Calculated properties

Crystal, Space group, System, Theory, Remark, Result
tetragonal BaEuAg2Te2F2, "P4mm, No. 99", -, r2SCAN, -, energy above hull 19 meV/atom; cohesive energy 4.16 eV/atom; density 6.99 g/cm³; formation energy with spin-orbit coupling -2.126 eV/atom
orthorhombic LiSr2BiS4, "Imma, No. 74", -, r²SCAN shifted to the HSE06 gap with spin–orbit coupling, -, calculated onset above band gap 0.03 eV; onset of direct absorption at 10 per μm 2.54 eV; direct absorption at 589 nm 0.00 per μm; efficiency of an ideal solar cell 0.5 μm thick by direct absorption 18.4 %
YCuSnSe3, P21/m, -, r2SCAN, -, mean on site force constant (Y) 110 N/m; mean on site force constant (Cu) 52 N/m; mean on site force constant (Sn) 59 N/m; mean on site force constant (Se) 94 N/m
Fm-3m RbI(110) on R-3m RbLaS2(10-14), -, -, r²SCAN+rVV10 with HSE06 band edges, -, valence offset (film less substrate) -0.67 eV; conduction offset (film less substrate) 0.51 eV
trigonal Ca2Au7Al12, "P-3, No. 147", -, r2SCAN, -, states at Fermi level with spin-orbit coupling 0.32 per eV per atom
hexagonal La3CoTe, "P6_3/m, No. 176", -, r²SCAN with spin–orbit coupling, -, "orbital moments (spins along c, Co) 0.050 μB"
cubic Ni4Si3(310) surface, "I-43d, No. 220", no spin, r2SCAN, perhaps lowered by a distortion, surface energy 1.08 J/m²
triclinic Cu2CoF8, "P-1, No. 2", -, r²SCAN+U+rVV10, -, mean Bader basin volume (Cu) 7.9 Å³; mean Bader basin volume (Co) 7.4 Å³; mean Bader basin volume (F) 13.2 Å³
trigonal ordered GaP0.5As0.25Sb0.25, "P3m1, No. 156", -1% uniaxial strain along [1-100], r2SCAN, -, lowest optical phonon at the zone centre (negative if imaginary) 43.94 cm⁻¹
Mg4TeSe2S, P63/mmc, -, TASK, -, calculated excess of the least direct gap over the band gap in TASK 0.85 eV
orthorhombic Sr4Pd3P, "Pmm2, No. 25", -, r2SCAN, -, field gradient Vzz (P) -4.58 ×10²¹ V/m²; field gradient's asymmetry (P) 0.18
orthorhombic LaAg2, "Imma, No. 74", -, r2SCAN, -, electron phonon coupling lambda 0.57; three lowest branches share of lambda 39 %; superconducting temperature 0.96 K; superconducting temperature anisotropic 1.0 K; superconducting temperature by McMillan's formula 1.1 K; superconducting temperature by Allen and Dynes formula 1.1 K
tetragonal Ti2Ta5, "I4/mmm, No. 139", -, r2SCAN, -, bulk modulus 162 GPa
KTaCl2F4, P42/mcm, -, r2SCAN, -, cohesive energy with spin-orbit coupling 4.72 eV/atom
orthorhombic HfIrCu, "Cmcm, No. 63", -, HSE06, -, volume 16.2 Å³ per atom
Co7Ir, P-6m2, -, MACE-MPA-0 (machine-learned potential), -, bulk modulus 214 GPa
tetragonal BaPdSi3, "I4mm, No. 107", -, r2SCAN, -, resistivity rise at 300 K 0.38 % per K; resistivity at 77 K 3.4 μΩ cm; resistivity of 8nm wire along best of three axes at 300 K 34 μΩ cm; current weighted mean free path at 300 K 6.4 nm; Drude lifetime at 300 K 7.6 fs; electronic thermal conductivity by Wiedemann Franz at 300 K 28 W/(m K)
MgRh2, P63/mmc, -, PBEsol, -, volume 15.5 Å³ per atom
NbIrAl2, P4/mmm, -, r2SCAN, -, plasma frequency 5.03 eV; rms Fermi velocity 7.45 ×10⁵ m/s; resistivity times mean free path 15.0 ×10⁻¹⁶ Ω m²; lowest plasma frequency 4.97 eV; highest plasma frequency 5.16 eV; resistivity times mean free path along best axis 14.5 ×10⁻¹⁶ Ω m²
orthorhombic SrCaMgSbP, "Cmc2_1, No. 36", mobile electrons, HSE06 with spin–orbit coupling, -, Seebeck coefficient at 300 K (doping 1e+18 per cm³) -397 μV/K; Seebeck coefficient at 300 K (doping 1e+19 per cm³) -206 μV/K; Seebeck coefficient at 300 K (doping 1e+20 per cm³) -66 μV/K; Seebeck coefficient at 300 K (doping 1e+21 per cm³) -22 μV/K
NdNbO4, C2/c, -, r2SCAN, -, "rms displacement at 298 K (O, a) 0.096 Å; rms displacement at 298 K (O, b) 0.086 Å; rms displacement at 298 K (O, c) 0.094 Å"
chalcopyrite BeSiN2, -, N antisite on the Si site, HSE06, -, transition level above valence band (+1/0) 2.97 eV; transition level below conduction band (+1/0) 1.90 eV; transition level above valence band (0/-1) 3.61 eV; transition level below conduction band (0/-1) 1.25 eV
cubic Ag3Sb4F24, "I-43d, No. 220", -, r2SCAN, -, formation energy -2.24 eV per atom
(Ga2O3)0.394(ZnO)0.425(In2O3)0.181 glass, -, -, r²SCAN+rVV10, a learned potential made the glass, density 5.77 g/cm³